Simulation summary

Formula; Space group; System; Functional; Result
BaSrSe2O6; R-3, #148; -; r²SCANh; calculated direct gap Eg,dir 5.775 eV
Sc6Mo7; R-3m; -; r²SCAN; "unscreened plasma energy of the conduction electrons 4.10 eV; smallest principal value of unscreened ħω_p 2.55 eV; lowest bulk plasmon energy 10.77 eV; LSPR quality factor −ε′/ε″ (λ = 633 nm) 0.27; solar-weighted absorptance of an optically thick sample 33 %; daylight transmittance of a 10 nm film 20 %"
Cr2(PO4)(P2O7); C2/c, #15; neutral Vac_{Cr}, Cr-rich; r²SCAN+U; "unrelaxed formation energy E_f 11.83 eV; change in total magnetic moment -4 μ_B"
KAg2IBr8; P-1, #2; -; r²SCAN+rVV10; "principal component of the electric field gradient at the potassium site 2.38 ×10²¹ V/m²; EFG asymmetry parameter η at the K site 0.09; K quadrupolar coupling magnitude 3.46 MHz; highest K NQR frequency 1.73 MHz; principal component of the electric field gradient at the silver site 4.18 ×10²¹ V/m²; EFG asymmetry parameter η at the Ag site 0.72"
Cs3NbSe4; Pnma, #62; -; r²SCAN+rVV10; "phonon free energy at 50 K 18 meV per atom; phonon free energy at 100 K 8 meV per atom; phonon free energy at 200 K -26 meV per atom; phonon free energy at 298 K -71 meV per atom; phonon free energy at 600 K -254 meV per atom; phonon free energy at 1000 K -557 meV per atom"
Ca2CuIn6Sn2; P4/mmm, #123; -; r²SCAN; "volume-normalized absorption cross section of a small nanosphere in water (400–700 nm) 10 μm²/μm³; volume-normalized absorption cross section of a small nanosphere in water (700–1350 nm) 2.7 μm²/μm³"
NaRaBS3; C2/m, #12; -; r²SCAN shifted to the HSE06 gap; "long-wavelength index of refraction 2.06; electronic contribution to the dielectric constant 4.26; real refractive index (589 nm) 2.14; long-wavelength Δn 0.222; birefringence at a wavelength of 589 nm 0.260; Abbe number (νd) 20"
ε-MoO3; -; -; r²SCAN+rVV10; constant-volume specific heat capacity at 298 K 0.498 J g⁻¹ K⁻¹
SrAg5In7; Imm2, #44; -; r²SCAN; "interband part of Im ε(ω) at a photon energy of 0.5 eV 116; interband part of Im ε(ω) at a photon energy of 0.75 eV 88; interband part of Im ε(ω) at a photon energy of 1 eV 69; interband part of Im ε(ω) at a photon energy of 1.25 eV 51; interband part of Im ε(ω) at a photon energy of 1.5 eV 43; interband part of Im ε(ω) at a photon energy of 2 eV 22"
NiSn3; P6_3/m, #176; -; r²SCAN; volume 21.8 Å3/atom
Mg4In4Ga; I4/mmm, #139; -; r²SCAN; "5s orbital population per In atom (occupied states) 1.4; EF-referenced center of mass of the occupied In 5s partial DOS -5.18 eV; 5p orbital population per In atom (occupied states) 2.5; EF-referenced center of mass of the occupied In 5p partial DOS -3.23 eV; 4s orbital population per Ga atom (occupied states) 1.5; EF-referenced center of mass of the occupied Ga 4s partial DOS -5.65 eV"
RbLiHgF6; P312; -; r²SCAN; hole effective mass in the ab plane 19 mₑ